According to PET-OMat-S (machine-learned potential), LiCs₂SbI₆ [Amm2, No. 38] has a unit-cell volume (20 atoms) of 938.1 Å³.

According to GGA-PBEsol, Sr3Zr3Sn2C2 [P-4m2] has a conventional cell volume (Z = 1) of 227.1 Å³.

At the r²SCAN+rVV10 level, CdZn₃Mg₂Se₄Te₂ [Cm, No. 8] shows a volume of the conventional unit cell of 639.0 Å³ and a number of atoms in the cell of 24.

According to r²SCAN+rVV10, Al₄InAgTe₈ [C2, No. 5] has a volume of the conventional unit cell of 893.5 Å³, a number of atoms in the cell of 28 and a volume per atom of 31.91 Å³.

According to PET-OMat-S+D3(BJ) (machine-learned potential), GaAlIn₂Sb₃As [Amm2, No. 38] has a volume of the conventional unit cell of 482.6 Å³, a number of formula units Z of 2 and a volume per atom of 30.16 Å³.

According to PBE+D3(BJ), wurtzite ZnO has a cell volume (Z = 2) of 48.64 Å³.

According to r²SCAN, MnTaB [Pnma, No. 62] has a unit-cell volume (12 atoms) of 135.7 Å³.

According to r²SCAN+U, VMnO₄ [C2/c, No. 15] has a volume of the conventional unit cell of 291.8 Å³, a number of formula units Z of 4 and a volume per atom of 12.16 Å³.

According to GGA-PBE, Ge₃Si₅ [P3m1, No. 156] has a unit cell volume (8 atoms) of 173.3 Å³.

At the r²SCAN level, Ag₃KCl₂F₄ [Cmmm, No. 65] (remark: doubtful) shows a unit cell volume of 393.1 Å³, a number of formula units Z of 2 and a volume per atom of 19.66 Å³.

According to AM05, PdGd [Cmcm, No. 63] has a unit-cell volume of 176.7 Å³, a number of formula units Z of 4 and a volume per atom of 22.09 Å³.

At the HSE level, Ni₂Ti [Fd3̄m, No. 227] shows a conventional cell volume of 292.6 Å³, a number of atoms in the cell of 24 and a volume per atom of 12.19 Å³.

At the DFT-LDA level, Mo3VTe8 [Pmm2] (remark: doubtful) shows a unit cell volume (Z = 1) of 292.1 Å³ and a volume per atom of 24.34 Å³.

According to GGA-PBEsol, Ga₂CoRe₃V₂ [R3m, No. 160] has a unit-cell volume (hexagonal axes, Z = 3) of 319.8 Å³.

According to HSE, FeNbV₂ [Fm3̄m, No. 225] has a cell volume of 210.4 Å³ and a number of formula units Z of 4.

According to BLYP+U, Zn₂BeSe₃ [Imm2, No. 44] has a unit cell volume (Z = 2) of 270.0 Å³.